{"compound": "ordered Sr0.5Ca0.5F2", "space_group": "P4/mmm, No. 123", "method": "PW91", "remark": "doubtful: it includes the strain energy of another functional's geometry", "ΔE_mix vs. Fm-3m CaF2 and Fm-3m SrF2 [meV/atom]": 14.56}